Computed values

When Pb4CdS3Se2 (#107) is calculated with DFT (r2SCAN), the cell volume V (20 atoms) is 533.4 Å³.
When InAl3N4 (#25) is calculated with SevenNet-l3i5 (machine-learned potential), the cell volume V is 94.28 Å³, the number of atoms in the cell is 8 and the volume per atom is 11.79 Å³.
We ran DFT (LDA) on K4CdP2 (#166) and found that its cell volume V (hexagonal axes, 21 atoms) is 700.2 Å³.
When WFeCo6 (#123) is calculated with MACE-MPA-0 (machine-learned potential) (remark: not the ground state), the cell volume V is 91.78 Å³ and the number of atoms in the cell is 8.
When NiBiSb (#31) is calculated with DFT (r2SCAN), the cell volume V (6 atoms) is 135.1 Å³ and the volume per atom is 22.52 Å³.
When KNaGa2Ti4O12 (#2) is calculated with r²SCAN+rVV10, the cell volume V is 503.2 Å³ and the number of atoms in the cell is 40.
When La4NiPt3Si4 (C2) is calculated with DFT (PBEsol), the cell volume V is 506.9 Å³, the number of atoms in the cell is 24 and the volume per atom is 21.12 Å³.
We ran BEEF-vdW on Hf5Ni3 (#123) and found that its cell volume V is 141.6 Å³, its number of atoms in the cell is 8 and its volume per atom is 17.70 Å³.